* corundum-type Mg<sub>4</sub>Ta<sub>2</sub>O<sub>9</sub>, (10-10) surface: r2SCAN surface energy σ 1.36 J m⁻²
* Ag<sub>2</sub>BeSiSe<sub>4</sub> (#82), bands: hse06, direction: fastest, kelvin: 300, field: 100, length: 50, mass: 0.27, screening: 0.045: ensemble Monte Carlo (on r2SCAN's valleys corrected by HSE06, with an input set by hand) (remark: with an input chosen by hand) maximum electron drift velocity 1.37 10⁷ cm/s, electric field to reach 90% of the maximum electron drift velocity 56 kV/cm, field E<sub>peak</sub> of maximum electron drift velocity 79 kV/cm, electron velocity roll-off from the peak field E<sub>p</sub> to 2E_p 25 %, electron v<sub>d</sub> (100 kV/cm) 1.30 10⁷ cm/s, average carrier energy for electrons under a 100 kV/cm applied field 0.325 eV